Calculated properties

Na4Ag3BaF12 in Im-3 was studied in r2SCAN, where its distance to the next valence band of its spin equals 0.00 eV and its distance to the valence top of the other spin equals 0.84 eV.
Within r2SCAN+U, MgCoF5 in Immm is found to have a distance to the next valence band of its spin of 0.01 eV.
Within r2SCAN, MgMn2S4 in I4_1/amd is found to have a distance to the next valence band of its spin of 0.32 eV.
Within r2SCAN, Lu2Cu2O5 in Pna2_1 is found to have a distance to the next valence band of its spin of 0.00 eV.
Within r2SCAN+U, SrCrO(AsO4) in C2/c is found to have a distance to the next valence band of its spin of 0.00 eV.
CdCoSnO4 in Imma was studied in r2SCAN+U, where its distance to the next valence band of its spin equals 0.00 eV.
Within r2SCAN+rVV10, Rb3CuMg2Br9 in C2/m is found to have a distance to the next valence band of its spin of 0.00 eV.
Within r2SCAN+rVV10, Cs3Ag2NpBr9 in P-3m1 is found to have a distance to the next valence band of its spin of 0.00 eV.
NaCm(SO4)2 in P-1 was studied in r2SCAN, where its distance to the next valence band of its spin equals 0.02 eV.
C3H10Mn2N2Se2 in Cmc21 was studied in r2SCAN+rVV10, where its distance to the next valence band of its spin equals 0.00 eV.
Within r2SCAN+U, Ba3Ti20O40 in C2/m is found to have a distance to the next valence band of its spin of 0.01 eV and a distance to the valence top of the other spin of 0.07 eV.
PdPuO4 in P21/c was studied in r2SCAN, where its distance to the next valence band of its spin equals 0.00 eV.
Within r2SCAN+U, Mg3VO4 in Cmmm is found to have a distance to the next valence band of its spin of 0.01 eV.
Within r2SCAN+U, AgFe(SeO4)2 in C2/m is found to have a distance to the next valence band of its spin of 0.01 eV.
K2USnSe4 in P2/m was studied in r2SCAN+rVV10, where its distance to the next valence band of its spin equals 0.16 eV.
NaCa2PuBr8 in P2/m was studied in r2SCAN+rVV10, where its distance to the next valence band of its spin equals 0.04 eV and its distance to the valence top of the other spin equals 1.20 eV.
Ca2AlRuO6 in C2/m was studied in r2SCAN, where its distance to the next valence band of its spin equals 0.00 eV.
Within r2SCAN, Cd3NpO6 in R-3 is found to have a distance to the next valence band of its spin of 0.46 eV and a distance to the valence top of the other spin of 0.12 eV.
Na4Cr3NpS8 in R-3m was studied in r2SCAN, where its distance to the next valence band of its spin equals 0.25 eV.
Within r2SCAN+U+rVV10, TlMnSbI6 in P312 is found to have a distance to the next valence band of its spin of 0.00 eV.
Na2Ca2OsO6 in C2/m was studied in r2SCAN, where its distance to the next valence band of its spin equals 0.05 eV.
Within r2SCAN+rVV10, Gd6RhCl10 in P-1 is found to have a distance to the next valence band of its spin of 0.25 eV.
Within r2SCAN, Rb2(AsF6)F2 in C2/m is found to have a distance to the next valence band of its spin of 0.23 eV and a distance to the valence top of the other spin of 0.48 eV.